First-principles data

HSE06+SOC gives holes in NaBaBi [P-62m] a S (600 K, doping 1e+18 cm⁻³) of 466 μV/K, a S (600 K, doping 1e+19 cm⁻³) of 304 μV/K, a S (600 K, doping 1e+20 cm⁻³) of 157 μV/K and a S (600 K, doping 1e+21 cm⁻³) of 62 μV/K.
r2SCAN on a learned potential's paths gives migration of the Ir vacancy in IrPt [R-3m] (path: the easiest) an Em of 2.06 eV.